Calculated properties

| formula | functional | off-diagonal share of the phonon thermal conductivity at 300 K (Hubbard-corrected r2SCAN) [%] | r2SCAN+U average phonon linewidth-to-frequency ratio at 300 K [%] |
|---|---|---|---|
| monoclinic wolframite-type CuWO4 | Boltzmann equation in r2SCAN+U | 4.85 | 1.8 |